First-principles data

formula, functional, thermal ionisation energy of the first trapped electron [eV], optical depth of the first trapped electron [eV], effective U [eV], E_bind [eV]
Sn–VO pair (threefold O site) in polar-phase HfO2 for Δμ(O) = −3 eV, "VASP (HSE06 single points, Freysoldt)", 3.30, 4.88, -0.258, 0.129